First-principles data

r2SCAN gives Y3Au7Si4 in C2/m a plasma frequency ωp of 3.53 eV, a Fermi-surface rms average of vF of 5.68 ×10⁵ m/s, a bulk resistivity × electron mean free path of 23.7 ×10⁻¹⁶ Ω m², a lowest Drude plasma frequency of 2.96 eV, a plasma frequency along the direction where it is highest of 4.14 eV and a ρλ product along the best axis of 17.8 ×10⁻¹⁶ Ω m².